{"compound": "CeMgInBr6", "space_group": "P-31c, #163", "method": "r2SCAN+U", "energy offset ΔE to the next same-spin valence band [eV]": 0.00, "absolute energy difference between the majority- and minority-spin VBMs [eV]": 0.15}